Calculated properties

- trigonal Cd₃Zn₅S₈ in No. 156: PBEsol unit cell volume (16 atoms) 339.6 Å³
- hexagonal NbMoSe₄ in No. 187: GFN1-xTB (tight binding) (remark: doubtful: it relaxed to a cell whose proportions differ from the given one's by over 8%) volume of the unit cell 111.2 Å³, number of atoms in the cell 6, volume per atom 18.54 Å³